Calculations on holes in CuMg2GaSe4 in I-42m, no. 121 with r2SCAN with spin–orbit coupling yield a thermoelectric power at room temperature and a carrier density of 1e+18 cm⁻³ of 607 μV/K, a thermoelectric power at room temperature and a carrier density of 1e+19 cm⁻³ of 412 μV/K, a thermoelectric power at room temperature and a carrier density of 1e+20 cm⁻³ of 240 μV/K and a thermoelectric power at room temperature and a carrier density of 1e+21 cm⁻³ of 121 μV/K.

Calculations on Ti5Rh4In in P4/mmm with DFT-r2SCAN yield a 5p-projected electron count per In site in the occupied bands of 2.5 and an occupied In 5p band center relative to the Fermi level of -3.22 eV.

Calculations on K6PbI8 in Fm-3m, no. 225 with DFT-HSE06 yield a calculated band-gap energy of 4.23 eV.

With DFT-r2SCAN, we obtain for Sr2Ir3CuSn4 in P-4m2, no. 115 a R(450 nm) of 49 %, a R(550 nm) of 53 %, a R(633 nm) of 57 % and a R(650 nm) of 59 %.

With DFT-HSE06, we obtain for Fe4As3PTe4 in P1, no. 1 a maximum phonon frequency at Γ (simulation cell) of 405.5 cm⁻¹ and a ΔE_mix vs. P21/c FePTe and P21/c FeAsTe of 5.834 meV per atom.

Calculations on rock-salt LiBr with r2SCAN0 yield a high-frequency dielectric constant of 3.13. Experiment gives it an electronic permittivity of 3.2 (from n squared).

With DFT-PBEsol, we obtain for Hf2Ir2Co2GaAl in P-4m2, no. 115 an electronic density of states near the Fermi level (within about 0.2 eV) of 0.379 states/eV per atom, a degree of spin polarisation around EF of 48.63 % and a maximum atom-resolved spin moment of 0.903 μ_B.

Calculations on F-43m gallium antimonide (110) on a P2_12_12_1 germanium difluoride (011) substrate with r2SCAN+rVV10 with HSE06 band edges yield a band offset VBM(GaSb) − VBM(GeF2) of 2.69 eV and a band offset CBM(GaSb) − CBM(GeF2) of -1.84 eV.